Computed values

Formula & Space group & System & Method & Remark & Result \\
\hline
Cs$_{3}$(HSeO$_{4}$)(SeO$_{4}$) & #11 & (100) surface, terminated by 2 Cs, with 2 O beneath, from the bulk band edges & DFT-r2SCAN & - & conduction band minimum below the vacuum level 1.35 eV \\
Y4SiSe2S & P2/m & - & DFT-r2SCAN & - & phonon energy ħω below which 50% of the resistivity ρ(77 K) arises 15 meV \\
Chevrel-phase Mo$_{3}$Te$_{4}$ & - & - & DFT-r2SCAN & - & average linear thermal expansion coefficient at 300 K 8.9 ×10⁻⁶ K⁻¹; mean coefficient of linear thermal expansion from 300 to 1000 K 8.7 ×10⁻⁶ K⁻¹; mean linear CTE at 300 K (full QHA) 9.4 ×10⁻⁶ K⁻¹; electronic thermal expansion coefficient α$_{el}$ -0.3 ×10⁻⁶ K⁻¹; mode-averaged Grüneisen parameter ⟨γ⟩ at T = 300 K 0.63; (∂P/∂T)_V at 300 K 0.96 MPa/K \\
Y$_{4}$Hf$_{3}$O$_{12}$ & #2 & Cl substitutional on O (Cl$_{O}$), on the 2i (0.48, 0.12, 0.41) site & r2SCAN with HSE06 band edges & - & unpaired-spin count for q = +1 0.00; unpaired-spin count for q = 0 1; unpaired-spin count for q = -1 0.00 \\
Fe$_{3}$Ir$_{2}$ & #12 & - & r2SCAN + spin-orbit coupling & - & magnetocrystalline anisotropy constant 15.1 MJ/m³; magneto-crystalline anisotropy energy E$_{MCA}$ 2.0 meV per magnetic atom \\
Co2GaGe & Fm-3m & +4.5% biaxial strain in the (001) plane & DFT-r2SCAN & - & softest optical mode frequency at q = 0 (negative if unstable) 137.3 cm-1 \\
tetragonal garnet CaGeO$_{3}$ & - & interstitial O (O$_{i}$) & r2SCAN with HSE06 band edges & - & unpaired-spin count for q = +2 0.00; unpaired-spin count for q = +1 1; unpaired-spin count for q = 0 0.00; unpaired-spin count for q = -2 0.00 \\
Sr$_{2}$GaTiS$_{5}$ & #36 & - & DFT-HSE06 & - & calculated smallest direct band-gap energy E$_{g}$,dir 2.45 eV \\
ZrSnS$_{3}$Se & #12 & In substitutional on Sn (In$_{Sn}$) (next to 4 S and 2 Se), 1/4 substitution & DFT-r2SCAN & - & lattice constant a 12.89 Å; lattice constant b 7.429 Å; cell length c 7.409 Å; mean dopant–neighbour distance over the 6 closest atoms 2.679 Å; relative change in volume per atom -0.018 % \\
La$_{4}$SbO$_{4}$I & #12 & - & DFT-r2SCAN & - & mass density 6.32 g cm⁻³; energy relative to competing phases 10 meV atom⁻¹; cohesive energy (E$_{coh}$) 6.21 eV per atom \\
Ru$_{4}$Cu$_{5}$Al$_{3}$ & #156 & - & PBEsol+DMFT & - & maximum dynamically screened moment of a d shell in the paramagnetic state 0.296 Bohr magnetons; largest unscreened (instantaneous) d-shell local moment 1.606 Bohr magnetons; quasiparticle mass renormalization 1.198 \\
Tl$_{3}$PaNp$_{2}$S$_{6}$ & #12 & - & r2SCAN+rVV10 & - & heat of formation -1.41 eV per atom \\
non-crystalline Sn$_{0.61}$Al$_{0.21}$Mg$_{0.18}$O$_{1.71}$ & - & - & r2SCAN+rVV10 & a learned potential made the glass & ρ 5.599 g cm⁻³; Young's modulus E 139.985 GPa; average number of nearest neighbors per cation 5.471; average bond length d$_{avg}$ 2.017 Å; formation energy -2.186 eV per atom \\
Hf$_{2}$SeS$_{3}$ & #164 & mobile electrons & r2SCAN + spin-orbit coupling & The undoped crystal's own electrons and holes change the coefficient by 10 μV/K or more up to 10¹⁸ per cm³ at 900 K, and the second set's often at heavier doping and lower temperature too. Those values hang on the gap, and on giving electrons and holes the same relaxation time. r2SCAN usually makes a gap too narrow. HSE06 gives these bands a gap of 1.44 eV & S at carrier concentration 1e+18 cm⁻³ and T = 300 K -431 μV/K; S at carrier concentration 1e+19 cm⁻³ and T = 300 K -240 μV/K; S at carrier concentration 1e+20 cm⁻³ and T = 300 K -100 μV/K; S at carrier concentration 1e+21 cm⁻³ and T = 300 K -75 μV/K \\
TbNiAl & #189 & - & DFT-r2SCAN & - & g(E$_{F}$) 0.73 per eV per atom \\
Sr$_{3}$TaO$_{6}$ & #14 & - & DFT-r2SCAN & - & modulus of rigidity 45.8 GPa; elastic modulus 120 GPa; Poisson's coefficient ν 0.31; mass density 5.88 g cm⁻³; bulk modulus (K) 105 GPa; universal anisotropy index A^U 0.36 \\